1. TaRu4Al3 (space group Im-3m): r²SCAN cell volume V (16 atoms) 222.4 Å³
2. Ag2Pd2Ni (space group P2/m): SevenNet-0 (machine-learned potential) unit cell volume (10 atoms) 155.4 Å³
3. La6MoO12 (space group R-3): r²SCAN cell volume (hexagonal axes, 57 atoms) 910.9 Å³
4. CaPt(CN)2 (space group R-3m): r²SCAN cell volume (hexagonal axes, Z = 3) 298.6 Å³
5. KAlMo2O8 (space group P-3m1): mBEEF volume of the conventional unit cell (Z = 1) 192.0 Å³
6. Ti2Ni-type Hf2Co: r²SCAN unit cell volume (Z = 32) 1712 Å³, volume per atom 17.83 Å³
7. Hg2Zn3STe4 (space group R3m): HSE06 cell volume V (hexagonal axes) 887.2 Å³, number of atoms in the cell 30
8. TaPt (space group Pm-3m): MACE-MPA-0 (machine-learned potential) unit cell volume 34.15 Å³, number of atoms in the cell 2